Computed values

MACE-MPA-0 (machine-learned potential) predicts that Cu2FeGaSe4 (space group I-42m, #121) has a unit cell volume (Z = 2) of 354.4 Å³. SCAN predicts that hexagonal diamond Si (space group P63/mmc) has a cell volume of 79.85 Å³ and a number of atoms in the cell of 4.